First-principles data

CaYAuGa (space group P4mm); r2SCAN; E_above_hull 83 meV per atom; atomization energy per atom 3.84 eV per atom; Fermi-level density of states 0.46 per eV per atom; unrenormalised electronic heat capacity coefficient 4.36 mJ/(mol K²); calculated density 6.98 g/cm3; formation energy E_f calculated with spin–orbit coupling (SOC) -0.735 eV per atom
cubic ordered Mg₀.₇₅Hg₀.₂₅Te (space group #215); r2SCAN, harmonic, at constant volume; lattice specific heat at 298 K in the harmonic approximation (r2SCAN) 47.4 J/(mol K)
hexagonal Mg₆PtIn₂ (space group #189); r2SCAN; E_above_hull 0.0 meV per atom; atomization energy per atom 2.66 eV per atom; Fermi-level density of states 0.35 per eV per atom; unrenormalised electronic heat capacity coefficient 7.38 mJ/(mol K²); calculated density 4.98 g/cm3; formation energy E_f calculated with spin–orbit coupling (SOC) -0.349 eV per atom
Sc3CoNi2 (space group P4/mmm); PBEsol+DMFT; Sommerfeld constant 11.166 mJ/(mol K²)
a-Y₂Si₂O₇; r2SCAN+rVV10 (remark: a learned potential made the glass); S_vib(300 K) 2.09 k_B per atom; zero-point energy (ZPE) 83.7 meV per atom
FeGe2 (space group I4/mcm), +1% uniaxial strain along [100]; PBEsol+DMFT; Sommerfeld constant 33.60 mJ/(mol K²)
orthorhombic ordered Mg₀.₅Hg₀.₅Te (space group #31); r2SCAN+rVV10; constant-volume heat capacity at 50 K 24.8 J/(mol K); constant-volume heat capacity at 100 K 37.6 J/(mol K); constant-volume heat capacity at 200 K 45.8 J/(mol K); constant-volume heat capacity at 298 K 47.8 J/(mol K); constant-volume heat capacity at 600 K 49.4 J/(mol K); constant-volume heat capacity at 1000 K 49.8 J/(mol K)
HgPu(SO4)2 (space group C2/m); r2SCAN+rVV10; E_above_hull 109 meV per atom; atomization energy per atom 4.54 eV per atom; Fermi-level density of states 0.15 per eV per atom; unrenormalised electronic heat capacity coefficient 4.2 mJ/(mol K²); calculated density 5.22 g/cm3; formation energy E_f calculated with spin–orbit coupling (SOC) -1.752 eV per atom
LaCuAl6 (space group P4/mmm); r2SCAN; E_above_hull 10 meV per atom; atomization energy per atom 3.99 eV per atom; Fermi-level density of states 0.25 per eV per atom; unrenormalised electronic heat capacity coefficient 4.64 mJ/(mol K²); calculated density 3.94 g/cm3
trigonal RbGaPH (space group #156); r2SCAN; constant-volume heat capacity at 50 K 29.2 J/(mol K); constant-volume heat capacity at 100 K 48.8 J/(mol K); constant-volume heat capacity at 200 K 66.8 J/(mol K); constant-volume heat capacity at 298 K 76.0 J/(mol K); constant-volume heat capacity at 600 K 88.8 J/(mol K); constant-volume heat capacity at 1000 K 94.8 J/(mol K)
Ba2Ag4In3Ga (space group P-4m2); r2SCAN; E_above_hull 63 meV per atom; atomization energy per atom 2.88 eV per atom; Fermi-level density of states 0.64 per eV per atom; unrenormalised electronic heat capacity coefficient 15.0 mJ/(mol K²); calculated density 7.09 g/cm3
cubic Co (space group #225); r2SCAN; constant-volume heat capacity at 50 K 3.2 J/(mol K); constant-volume heat capacity at 100 K 12.5 J/(mol K); constant-volume heat capacity at 200 K 20.6 J/(mol K); constant-volume heat capacity at 298 K 22.8 J/(mol K); constant-volume heat capacity at 600 K 24.4 J/(mol K); constant-volume heat capacity at 1000 K 24.7 J/(mol K) [experiment: Co (P63/mmc): heat capacity 24.7 J/(mol K) (273 to 373 K)]
NiIn; r2SCAN; ΔV/V on formation from the elements -7.49 %; heat of formation (ΔH_form) -43.0 kJ/mol; decomposition energy (compound minus competing phases) -7.0 kJ/mol
tetragonal Co₅Sn₇ (space group #107); r2SCAN; E_above_hull 80 meV per atom; atomization energy per atom 3.79 eV per atom; Fermi-level density of states 0.41 per eV per atom; unrenormalised electronic heat capacity coefficient 11.5 mJ/(mol K²); calculated density 8.80 g/cm3; formation energy E_f calculated with spin–orbit coupling (SOC) 0.082 eV per atom
LuGaO3 (space group P63cm); r2SCAN, harmonic; ratio of the frequencies just above and just below the lowest phonon gap in r2SCAN (1 for a gapless spectrum) 1.01; vibrational zero-point energy at the r²SCAN level 64.6 meV per atom; DFT (r2SCAN) vibrational entropy at T = 298 K 97.0 J/(mol K)
hexagonal Y₃RhIn₂Al₃ (space group #189); r2SCAN; E_above_hull 15 meV per atom; atomization energy per atom 4.45 eV per atom; Fermi-level density of states 0.32 per eV per atom; unrenormalised electronic heat capacity coefficient 6.75 mJ/(mol K²); calculated density 5.76 g/cm3
monoclinic Ag₄CuSn₃Se₈ (space group #12); r2SCAN; E_above_hull 35 meV per atom; atomization energy per atom 3.12 eV per atom; Fermi-level density of states 0.28 per eV per atom; unrenormalised electronic heat capacity coefficient 10.7 mJ/(mol K²); calculated density 6.93 g/cm3; formation energy E_f calculated with spin–orbit coupling (SOC) -0.276 eV per atom
rhombohedral CuSiSbS (space group #160); PET-OMAD-S (machine-learned potential); lowest Γ-point phonon frequency excluding acoustic modes (imaginary reported as negative) 53.29 cm^-1; linear CTE α_avg (300 K) 9.400 ×10⁻⁶ K⁻¹; linear thermal expansion coefficient perpendicular to the c axis at room temperature 2.021 ×10⁻⁶ K⁻¹; c-axis coefficient of thermal expansion (CTE) at room temperature 24.16 ×10⁻⁶ K⁻¹; Grüneisen coefficient at a temperature of 300 K 1.061; heat capacity at room temperature under constant pressure 90.88 J/(mol K)
orthorhombic Ti₂FeIr₂PdZnGa (space group #24), -1.2% uniaxial strain along [100]; PBEsol+DMFT; Sommerfeld constant 13.160 mJ/(mol K²)
Hf6N (space group P-31m); r2SCAN; E_above_hull 11 meV per atom; atomization energy per atom 6.74 eV per atom; Fermi-level density of states 0.66 per eV per atom; unrenormalised electronic heat capacity coefficient 10.92 mJ/(mol K²); calculated density 13.1 g/cm3; formation energy E_f calculated with spin–orbit coupling (SOC) -0.602 eV per atom
cubic ZrNbMn₂ (space group #225), (110) surface, 6.5 Å film; PBEsol+DMFT; Sommerfeld constant 61.36 mJ/(mol K²)
Sr2Sn3Ge (space group Imm2); r2SCAN; E_above_hull 119 meV per atom; atomization energy per atom 3.35 eV per atom; Fermi-level density of states 0.35 per eV per atom; unrenormalised electronic heat capacity coefficient 4.98 mJ/(mol K²); calculated density 5.29 g/cm3; formation energy E_f calculated with spin–orbit coupling (SOC) -0.478 eV per atom
TiPtZn (space group Cmcm); r2SCAN; E_above_hull 0.0 meV per atom; atomization energy per atom 4.73 eV per atom; Fermi-level density of states 0.44 per eV per atom; unrenormalised electronic heat capacity coefficient 3.12 mJ/(mol K²); calculated density 11.12 g/cm3; formation energy E_f calculated with spin–orbit coupling (SOC) -0.780 eV per atom
orthorhombic HfCu₆Zn₅ (space group #65); r2SCAN; E_above_hull 65 meV per atom; atomization energy per atom 3.18 eV per atom; Fermi-level density of states 0.25 per eV per atom; unrenormalised electronic heat capacity coefficient 7.1 mJ/(mol K²); calculated density 9.29 g/cm3; formation energy E_f calculated with spin–orbit coupling (SOC) -0.086 eV per atom